hcp aluminum (under uniaxial strain of +1.6% in the [0001] direction) was studied in DFT-r2SCAN, where its density of states N(E) averaged over approximately EF ± 0.2 eV equals 0.386 states/eV per atom, its mean Fermi velocity ⟨vF⟩ equals 15.37 10⁵ m/s and its uniaxial stress σ (positive in tension) equals 1.403 GPa.

cubic Co7W (Fm-3m, cubic) (+2% (001) biaxial strain) was studied in v2-sregTM, where its density of states N(E) averaged over approximately EF ± 0.2 eV equals 0.820 states/eV per atom, its electron spin polarization in an energy window around EF equals -68.34 % and its maximum local spin moment equals 2.023 μ_B.

orthorhombic CMo3Si (Cmcm, orthorhombic) was studied in DFT-r2SCAN, where its density of states N(E) averaged over approximately EF ± 0.2 eV equals 0.641 states/eV per atom.

The (010) facet of monoclinic CuLa3Pt (C2/m, monoclinic) (thickness t = 8.1 Å) was studied in DFT-HSE06, where its density of states N(E) averaged over approximately EF ± 0.2 eV equals 0.717 states/eV per atom.

Within DFT-HSE06, orthorhombic La2LiMgRu2Si4 (C222, orthorhombic) is found to have a density of states N(E) averaged over approximately EF ± 0.2 eV of 0.537 states/eV per atom.

Within DFT-PBEsol, ZnPtAs (F-43m) is found to have a density of states N(E) averaged over approximately EF ± 0.2 eV of 0.382 states/eV per atom, a mean Fermi velocity ⟨vF⟩ of 7.736 10⁵ m/s, an orientationally averaged unscreened plasma frequency of 6.105 eV and a directionally averaged resistivity–mean free path product of 10.98 10⁻¹⁶ Ω m².

Within HISS, Cu6InGe (P4/mmm) is found to have a density of states N(E) averaged over approximately EF ± 0.2 eV of 0.189 states/eV per atom.

Within DFT-HSE06, the (110) facet of tetragonal Ir4Nb5Pd (P4/mmm, tetragonal) (thickness t = 4.0 Å) is found to have a density of states N(E) averaged over approximately EF ± 0.2 eV of 0.732 states/eV per atom.

Within DFT-PBEsol, Ag4Al (C2/m) (on the lattice of Ag4In) is found to have a density of states N(E) averaged over approximately EF ± 0.2 eV of 0.293 states/eV per atom, an orientationally averaged unscreened plasma frequency of 7.956 eV and a directionally averaged resistivity–mean free path product of 9.637 10⁻¹⁶ Ω m².

rhombohedral GaHf2Mn3 (R-3m, rhombohedral) was studied in DFT-HSE06, where its density of states N(E) averaged over approximately EF ± 0.2 eV equals 0.460 states/eV per atom, its modulus of rigidity (Hill average) equals 76.11 GPa, its Hill-averaged Young's modulus equals 200.0 GPa, its second-order elastic constant C11 equals 322.3 GPa, its second-order elastic constant C12 equals 173.6 GPa and its second-order elastic constant C13 equals 100.5 GPa.

tetragonal AlC2Hf (P4/mmm, tetragonal) (under uniaxial strain of +1.2% in the [001] direction) was studied in DFT-r2SCAN, where its density of states N(E) averaged over approximately EF ± 0.2 eV equals 0.586 states/eV per atom, its mean Fermi velocity ⟨vF⟩ equals 4.531 10⁵ m/s, its energy relative to the unstrained structure equals 1.282 meV atom⁻¹ and its uniaxial stress σ (positive in tension) equals 3.356 GPa.

FeAu7 (Fm-3m) was studied in optB88-vdW, where its density of states N(E) averaged over approximately EF ± 0.2 eV equals 0.942 states/eV per atom, its electron spin polarization in an energy window around EF equals -66.06 % and its maximum local spin moment equals 2.949 μ_B.

Within r2SCAN+D4, orthorhombic CuMg3Zn2 (Amm2, orthorhombic) (at the lattice parameters of AgMg3Zn2) is found to have a density of states N(E) averaged over approximately EF ± 0.2 eV of 0.248 states/eV per atom.

tetragonal Ge2Ni2PdPt (P4mm, tetragonal) was studied in DFT-r2SCAN, where its density of states N(E) averaged over approximately EF ± 0.2 eV equals 0.184 states/eV per atom.

rhombohedral AgAl4Cu (R-3m, rhombohedral) was studied in DFT (LDA), where its density of states N(E) averaged over approximately EF ± 0.2 eV equals 0.281 states/eV per atom.

Nb2RuNi (P4/mmm) was studied in DFT-HSE06, where its density of states N(E) averaged over approximately EF ± 0.2 eV equals 0.720 states/eV per atom, its mean Fermi velocity ⟨vF⟩ equals 5.901 10⁵ m/s, its modulus of rigidity (Hill average) equals 55.87 GPa, its Hill-averaged Young's modulus equals 155.1 GPa, its second-order elastic constant C11 equals 259.6 GPa and its second-order elastic constant C12 equals 200.9 GPa.